DFT results

When Sr2MgGa [P4/mmm, #123] is calculated with DFT-r2SCAN (remark: metallic, and in good metals electrons carry most of the heat), the Pugh's ratio B/G is 1.51, the compressional wave velocity is 3.78 km/s, the sound velocity v_T (shear mode) is 2.24 km/s, the mean sound speed is 2.48 km/s, the characteristic Debye temperature Θ is 231 K and the κ_L,min is 0.45 W/mK.
We ran rev-vdW-DF2 on LaInS3 [Cmc21] and found that its strong optical absorption onset E_onset at 10 μm⁻¹ is 2.735 eV, its 589 nm reflectivity is 25.32 %, its optical constant n at 589 nm is 3.013, its k (589 nm) is 0.183, its optical constant n at 193 nm is 1.952 and its k (193 nm) is 1.741.
When CsNaPaS3 [P2_1/m, #11] is calculated with r²SCAN+rVV10, the computed E_gap is 0.56 eV.
We ran DFT-r2SCAN on YbClF [P4/nmm, #129] and found that its phonon contribution to the Helmholtz free energy (T = 50 K) is 33 meV per atom, its phonon contribution to the Helmholtz free energy (T = 100 K) is 29 meV per atom, its phonon contribution to the Helmholtz free energy (T = 200 K) is 10 meV per atom, its phonon contribution to the Helmholtz free energy (T = 298 K) is -19 meV per atom, its phonon contribution to the Helmholtz free energy (T = 600 K) is -151 meV per atom and its phonon contribution to the Helmholtz free energy (T = 1000 K) is -385 meV per atom.
We ran r²SCAN+U+rVV10 on Rb2NiCl6 [Fm-3m, #225] (300 K) and found that its median mean free path of heat-carrying phonons is 12 nm, its median v_g (heat carriers) is 1.8 km/s and its median phonon scattering time for heat-carrying modes is 7.0 ps.
We ran r²SCAN+rVV10 on C16H20INO2 [P-1, #2] and found that its mean Bader atomic volume of carbon is 10.1 Å³, its mean Bader atomic volume of hydrogen is 5.9 Å³, its mean Bader atomic volume of oxygen is 17.1 Å³, its mean Bader atomic volume of nitrogen is 10.8 Å³ and its mean Bader atomic volume of iodine is 53.8 Å³.
We ran HSE06 + SOC on electrons in BaSrAuSb [F-43m, #216] and found that its thermopower at 600 K for a doping level of 1e+18 cm⁻³ is -591 μV K⁻¹, its thermopower at 600 K for a doping level of 1e+19 cm⁻³ is -395 μV K⁻¹, its thermopower at 600 K for a doping level of 1e+20 cm⁻³ is -209 μV K⁻¹ and its thermopower at 600 K for a doping level of 1e+21 cm⁻³ is -86 μV K⁻¹.
We ran DFT-HSE06 on Cs2Hf3O6(O2) [C2/m] and found that its computed E_g^dir is 3.09 eV, its calculated density is 6.45 g/cm^3 and its formation energy with respect to competing phases is 30 meV per atom.
We ran r²SCAN with HSE06 band edges on the Sb(Ge) defect in ordered ZnGe0.5Si0.5N2 [I-4, #82] (reservoirs: phases into which the host would decompose) and found that its defect formation energy with E_F halfway between the VBM and CBM is 2.26 eV.
When half-Heusler LiCdP is calculated with DFT-r2SCAN, the calculated density is 4.42 g/cm^3, the formation energy with respect to competing phases is -83 meV per atom and the atomisation energy per atom is 2.58 eV atom⁻¹.
When Ca4MgTe5 [R-3m, #166] is calculated with DFT-HSE06, the computed E_g^dir is 3.18 eV, the computed band gap with SOC is 2.02 eV and the computed E_g^dir (with SOC) is 3.03 eV.
When FeCo(110) (Pm-3m)/yttrium disilicate (110) (C2/m) is calculated with r²SCAN+rVV10, the minimum interfacial distance is 2.02 Å and the interfacial dipole shift is 1.61 eV.
When VCoPd [C2/m, #12] is calculated with DFT-r2SCAN, the DOS at the Fermi level is 0.53 per eV per atom.
When MgZr(PO4)2·4H2O [P-1, #2] is calculated with DFT-r2SCAN, the Zr 4d electron count per atom (filled states) is 1.7, the centre of gravity of the occupied Zr 4d states with respect to the top of the valence band is -3.76 eV, the H 1s electron count per atom (filled states) is 0.4, the centre of gravity of the occupied H 1s states with respect to the top of the valence band is -6.87 eV, the P 3p electron count per atom (filled states) is 1.0 and the centre of gravity of the occupied P 3p states with respect to the top of the valence band is -4.76 eV.
When LaPdCuAs2 [I-4m2, #119] is calculated with DFT-HSE06, the computed E_gap is 0.00 eV.
When CsMn8GaGeSe4 [P4/mmm, #123] is calculated with DFT-r2SCAN, the maximum local moment m_max is 4.03 Bohr magnetons, the μ_0M_s is 0.00 T and the E(lowest non-FM order) − E(FM) is -325 meV per magnetic atom.
We ran DFT-r2SCAN on Pb6(BP4O16)(PO4) [P-4, #81] and found that its energy above the convex hull is 0.0 meV per atom, its atomisation energy per atom is 5.17 eV atom⁻¹, its calculated density is 6.12 g/cm^3 and its formation energy per atom including spin-orbit coupling is -2.079 eV atom⁻¹.
We ran DFT-HSE06 on the As(Al) defect in AlN glass (site-to-site average) (remark: this method missed its lab check in oxides; a learned potential made the glass; only 3 of 6 sites gave a value) and found that its vertical level position in the gap measured from E_V, charge change 0 to +1 is 0.61 eV and its vertical (Franck–Condon) 0 → +1 transition level below the CBM is 2.99 eV.
We ran DFT-HSE06 on Cs2RbPO4 [Imm2, #44] and found that its computed E_g^dir is 4.75 eV and its computed band gap with SOC is 4.75 eV.
When Cs2InPu3O12 [R-3m, #166] is calculated with DFT-r2SCAN, the energy above the convex hull is 54 meV per atom, the atomisation energy per atom is 5.06 eV atom⁻¹, the calculated density is 6.62 g/cm^3 and the formation energy per atom including spin-orbit coupling is -2.500 eV atom⁻¹.
When A15 V3Ga [Pm-3n] is calculated with DFT-r2SCAN, the unscreened intraband plasma energy is 2.33 eV, the lowest plasmon frequency is 19.09 eV, the percentage of solar radiation absorbed by an opaque slab is 41 %, the daylight transmittance of a 10 nm film is 15 % and the average interband dielectric loss factor ε″ over the 800–2500 nm band is 44.
We ran PBEsol+DMFT at 600 K with a fixed double counting, paramagnetic on ZrMn4P2 [P4_2/mnm, #136] and found that its DMFT bandgap E_g in the PM phase is 0.0 eV, its m*/m_band (DMFT) is 2.15, its DMFT Sommerfeld coefficient per mole of formula units is 40.2 mJ/(mol K²), its largest DMFT instantaneous local moment m_inst along the spin quantisation axis is 2.25 Bohr magnetons and its maximum persistent local magnetic moment along one axis in the paramagnetic state (DMFT) is 0.95 Bohr magnetons.
We ran phonons at Γ and the response to a field (r²SCAN+rVV10) on BiRhTe [P213] (temperature: 600, bands: hse06, carriers: holes, doping: 19) and found that its total (electronic + ionic) dielectric constant passed to AMSET is 40.7 and its effective PO phonon energy ħω_PO is 20 meV.
When Ca2RuGaN [P4/mmm, #123] is calculated with DFT-HSE06 (remark: without LO-TO splitting), the maximum zone-center phonon frequency (no LO-TO splitting) is 703 1/cm.